Calculated properties

With SCAN, we obtain for Pb₄SeS₃ in #221 (remark: doubtful: it includes the strain energy of another functional's geometry) an energy of mixing from PbSe and PbS in the Fm-3m structure of 9.842 meV/atom.